Calculated properties

With r²SCAN, we obtain for Rb₂O₂ in Immm an averaged Rb self-IFC of 51 N/m and an averaged O self-IFC of 144 N/m.
Calculations on scheelite-type KTcO₄ with r²SCAN yield an averaged K self-IFC of 37 N/m, an averaged Tc self-IFC of 1136 N/m and an averaged O self-IFC of 278 N/m.
With r²SCAN, we obtain for ordered Mg₀.₇₅Zn₀.₂₅O in P-43m an averaged Mg self-IFC of 222 N/m, an averaged Zn self-IFC of 173 N/m and an averaged O self-IFC of 211 N/m.
With r2SCAN+rVV10, we obtain for CuCrP2Se6 in C2 (remark: At 298 K the displacement of Cu is too large for harmonic theory to hold) an averaged Cu self-IFC of 7 N/m, an averaged Cr self-IFC of 158 N/m, an averaged P self-IFC of 287 N/m and an averaged Se self-IFC of 124 N/m.
With r²SCAN, we obtain for aragonite-type EuCO₃ an averaged Eu self-IFC of 105 N/m, an averaged C self-IFC of 875 N/m and an averaged O self-IFC of 369 N/m.
Calculations on Heusler Pd₂HfAl with r²SCAN yield an averaged Pd self-IFC of 61 N/m, an averaged Hf self-IFC of 167 N/m and an averaged Al self-IFC of 91 N/m.
Calculations on Ca(NH3)2(BH4)2 in Pbcn with r2SCAN+rVV10 yield an averaged Ca self-IFC of 99 N/m, an averaged B self-IFC of 504 N/m, an averaged N self-IFC of 792 N/m and an averaged H self-IFC of 197 N/m.
Calculations on Ba3ZnTiWO9 in P63mc with r²SCAN yield an averaged Ba self-IFC of 96 N/m, an averaged Zn self-IFC of 116 N/m, an averaged Ti self-IFC of 428 N/m, an averaged W self-IFC of 639 N/m and an averaged O self-IFC of 188 N/m.